First-principles data

NaVO2(IO3)2·H2O (No. 4) by r²SCAN+rVV10 → bulk-to-shear modulus ratio 1.71, compressional wave velocity 3.79 km s⁻¹, transverse acoustic velocity 2.18 km s⁻¹, average acoustic velocity 2.42 km s⁻¹, TD 308 K, minimum phonon thermal conductivity 0.83 W/m-K
Sc3RuPd2Ga3 (No. 189) by r2SCAN (remark: metallic, and in good metals electrons carry most of the heat) → bulk-to-shear modulus ratio 2.82, compressional wave velocity 5.06 km s⁻¹, transverse acoustic velocity 2.48 km s⁻¹, average acoustic velocity 2.79 km s⁻¹, TD 324 K, minimum phonon thermal conductivity 0.85 W/m-K
InGaTeO6 (No. 163) by r2SCAN → bulk-to-shear modulus ratio 2.10, compressional wave velocity 6.60 km s⁻¹, transverse acoustic velocity 3.56 km s⁻¹, average acoustic velocity 3.98 km s⁻¹, TD 526 K, minimum phonon thermal conductivity 1.5 W/m-K
SrTi2As2O (P4/mmm) by r2SCAN (remark: metallic, and in good metals electrons carry most of the heat) → bulk-to-shear modulus ratio 2.75, compressional wave velocity 4.81 km s⁻¹, transverse acoustic velocity 2.38 km s⁻¹, average acoustic velocity 2.67 km s⁻¹, TD 297 K, minimum phonon thermal conductivity 0.74 W/m-K
BiGa2IrO8 (No. 65) by r2SCAN → bulk-to-shear modulus ratio 2.13, compressional wave velocity 6.27 km s⁻¹, transverse acoustic velocity 3.37 km s⁻¹, average acoustic velocity 3.76 km s⁻¹, TD 502 K, minimum phonon thermal conductivity 1.5 W/m-K
Ba5Rh2Ag (I4/mcm) by r2SCAN (remark: metallic, and in good metals electrons carry most of the heat) → bulk-to-shear modulus ratio 3.63, compressional wave velocity 2.26 km s⁻¹, transverse acoustic velocity 1.01 km s⁻¹, average acoustic velocity 1.14 km s⁻¹, TD 104 K, minimum phonon thermal conductivity 0.22 W/m-K
Sr2AgAl7 (No. 115) by r2SCAN (remark: metallic, and in good metals electrons carry most of the heat) → bulk-to-shear modulus ratio 1.65, compressional wave velocity 5.53 km s⁻¹, transverse acoustic velocity 3.21 km s⁻¹, average acoustic velocity 3.56 km s⁻¹, TD 378 K, minimum phonon thermal conductivity 0.85 W/m-K
La3AlC3 (No. 51) by r²SCAN+rVV10 (remark: metallic, and in good metals electrons carry most of the heat) → bulk-to-shear modulus ratio 1.95, compressional wave velocity 4.59 km s⁻¹, transverse acoustic velocity 2.53 km s⁻¹, average acoustic velocity 2.82 km s⁻¹, TD 301 K, minimum phonon thermal conductivity 0.69 W/m-K